- CaPd8Ga4 (I4/mmm): r2SCAN CIELAB lightness L* 79, CIELAB a* (+ red, − green) 1, b* (CIELAB color) 2, CIELAB chroma C* 2
- BaAg2SnTe3Se (P1, triclinic): r2SCAN+rVV10 energy above hull (E_hull) 40 meV atom⁻¹, energy of cohesion 3.46 eV per atom, crystal density 6.04 g/cm^3, spin-orbit-corrected formation energy per atom -0.680 eV per atom
- CsLaS2 (R-3m, rhombohedral), +1.6% biaxial strain in the (11-20) plane: LDA (remark: doubtful) electron effective mass 0.58 m_e
- Na2NiRh3F12 (R-3m, rhombohedral): HSE06 calculated E_gap 0.00 eV
- Cd7ZnTe8 (F-43m, cubic): r2SCAN NLO coefficient d_powder 56.6 pm/V, maximum SHG coefficient d for parallel pump and harmonic polarizations 77.3 pm/V, index of refraction 2.749, Miller's ratio 0.201 pm/V
- PdPtAl2 (P21, monoclinic): r2SCAN plasma energy 3.30 eV, rms electron group velocity at EF 5.46 ×10⁵ m/s, figure of merit ρ0λ 26.3 ×10⁻¹⁶ Ω m², minimum unscreened plasma frequency 3.09 eV, largest intraband plasma frequency 3.51 eV, ρλ along the most favorable axis 23.5 ×10⁻¹⁶ Ω m²
- Zr3Zn11 (Immm, orthorhombic): r2SCAN volume per atom 15.8 Å^3/atom
- CrFe2Pt (I-4m2, tetragonal): r2SCAN with spin–orbit coupling chromium orbital moment m_orb for S ∥ c -0.007 Bohr magnetons, platinum orbital moment m_orb for S ∥ c 0.058 Bohr magnetons, orbital moment per Cr atom (M ∥ a) 0.007 Bohr magnetons
- MgS (100) (Fm-3m) contacted by Ta2Ni (211) (I4/mcm): r2SCAN+rVV10 with HSE06 band edges (remark: this method failed a lab check: a barrier's change between two metals on one substrate) Schottky barrier Φn 0.43 eV, Schottky barrier Φp 3.41 eV
- LuZn3N3 (P63/mmc): an optimally tuned hybrid with spin-orbit coupling calculated E_gap 1.50 eV
- AsSAt (P21/c, monoclinic): r2SCAN+rVV10 energy above hull (E_hull) 0.0 meV atom⁻¹, crystal density 5.79 g/cm^3, spin-orbit-corrected formation energy per atom -0.123 eV per atom
- MnF3 (manganese(III) fluoride) (P-1, triclinic): r2SCAN+U elastic stiffness C45 0.2 GPa, elastic stiffness C46 -6.3 GPa, elastic stiffness C56 3.6 GPa
- K2BaPbBi2 (Pmc21, orthorhombic): r2SCAN+rVV10 EFG Vzz (Ba) 9.01 ×10²¹ V/m², Ba quadrupolar asymmetry parameter ηQ 0.07, Ba quadrupolar coupling constant CQ (absolute value) 51.4 MHz, highest Ba NQR frequency 25.7 MHz, EFG Vzz (Pb) -16.8 ×10²¹ V/m², Pb quadrupolar asymmetry parameter ηQ 0.70
- Ti4C2BiAs (P-6m2, hexagonal): r2SCAN DOS(EF) (with SOC) 0.52 per eV per atom
- La3BiO7 (Cmcm, orthorhombic): r2SCAN lattice thermal conductivity κa at 300 K from r2SCAN BTE calculations 2.38 W/(m K), BTE-calculated b-direction phonon thermal conductivity κph at 300 K in r2SCAN 3.00 W/(m K), c-axis κ_lat at 300 K from first-principles Boltzmann transport (r²SCAN) 4.30 W/(m K), r2SCAN BTE mean free path Λ50 at 50% thermal conductivity accumulation at 300 K 35.4 nm, average lattice thermal conductivity κL at 300 K without isotope scattering (Boltzmann transport equation, r2SCAN) 3.23 W/(m K), relative weight of four-phonon processes in the scattering of heat-conducting phonons at 300 K (r2SCAN Boltzmann transport) 15.6 %
- SrZrF6 (strontium hexafluorozirconate) (Cmme, orthorhombic), substitutional oxygen on the fluorine site (O(F)), site 8m at 0 0.08 0.15: HSE06 acceptor ionization energy (0/−) 3.59 eV, (0/−) defect level below the bottom of the conduction band 5.13 eV
- Al2MoO6 (P42/mnm), at 600 K: r2SCAN phonon thermal conductivity in the a direction inside one 100 nm grain 4.8 W/(m K), lattice contribution to the thermal conductivity along b within one grain of size 100 nm 4.8 W/(m K), c-axis lattice thermal conductivity of a single 100 nm grain 4.1 W/(m K)
- Ag3InGa3 (P63/mmc, hexagonal): r2SCAN Ag 4d electron count per atom (filled states) 9.8, band center ε_4d − EF of occupied Ag states -5.20 eV, In 5s electron count per atom (filled states) 1.5, band center ε_5s − EF of occupied In states -5.23 eV, In 5p electron count per atom (filled states) 2.1, band center ε_5p − EF of occupied In states -3.00 eV
- Zn (0001) (P63/mmc)/ThGe (100) (Fm-3m) interface: r2SCAN+rVV10 W_sep 1.45 J/m2, minimum interfacial distance 2.46 Å, junction contact potential 0.489 eV
- Mg2InSbN4 (Pmn21, orthorhombic), at 600 K: r2SCAN 50% quantile of the κL-weighted phonon frequency distribution 68 cm-1, 90% quantile of the κL-weighted phonon frequency distribution 162 cm-1
- Ce3ZnAlS7 (P63), at 600 K: r2SCAN 100 × F_cubic/F_harmonic at classical thermal displacements 25, 100 × τ_4ph⁻¹/τ_total⁻¹ for heat-carrying modes 12, tunnelling contribution as a percentage of thermal conductivity 29
- La5Ag4Au (P4/mmm, tetragonal): r2SCAN B0 58 GPa
- Cr2BrCl3 (Pm): r2SCAN+U+rVV10 mh at 9° to the (100) plane normal 2.0 m_e, valence-band hole effective mass at an angle of 9° to c 6.2 m_e, effective hole mass parallel to b 6.4 m_e
- NbCoSi (F-43m): HSE06 C44 122.1 GPa, ν (Hill average) 0.261, speed of sound (longitudinal, polycrystalline) 7.426 km/s, transverse wave speed cT in a polycrystalline solid 4.226 km/s, elastic Debye temperature θD 575.1 K